## monoclinic BiSbTe₃ in P2/m, 2D slab, 1 ML
PBE+D3(BJ) results
remark: doubtful
cleavage energy: 0.41 J m-2

## monoclinic Br₄CrCu in P2/m, 2D slab, 1 ML
r2SCAN+rVV10 results
cleavage energy: 0.24 J m-2

## orthorhombic ordered TlCl₀.₅I₀.₅ in Amm2, 2D slab, 3 monolayers
rev-vdW-DF2 results
cleavage energy: 0.30 J m-2

## monoclinic Se₂Te₂TiV in Pm, 2D slab, 2 monolayers
PBE+D3(BJ) results
cleavage energy: 0.63 J m-2

## monoclinic Hf₂S₅SeZr in Cm, 2D slab, 1 ML
PET-OMat-S+D3(BJ) (machine-learned potential) results
cleavage energy: 0.41 J m-2

## rhombohedral GePTe₂Ti in R3m, 2D slab, 2 monolayers
LDA results
cleavage energy: 0.39 J m-2

## rhombohedral ordered In₀.₅Ga₀.₅Se₀.₅Te₀.₅ in R3m, 2D slab, 3 monolayers
MACE-MPA-0+D3(BJ) (machine-learned potential) results
cleavage energy: 0.40 J m-2

## monoclinic ordered W₀.₅Mo₀.₅O₃ in Pm, 2D slab, 1 ML
rev-vdW-DF2 results
cleavage energy: 0.30 J m-2

## monoclinic PtSSe in P2₁/m, 2D slab, 3 monolayers
LDA results
cleavage energy: 0.47 J m-2

## 2H-I₂Pb in P3̄m1, 2D slab, 3 monolayers
CHGNet 0.3.0+D3(BJ) (machine-learned potential) results
cleavage energy: 0.19 J m-2

## orthorhombic ordered SnS₀.₅Se₀.₅ in Amm2, 2D slab, 4 monolayers
rev-vdW-DF2 results
cleavage energy: 0.51 J m-2

## GaAlO3 in R3m, sheet, 2 layers
SevenNet-0+D3(BJ) (machine-learned potential) results
remark: doubtful: the reference from which the result counts may be unsound
cleavage energy: 1.05 J m-2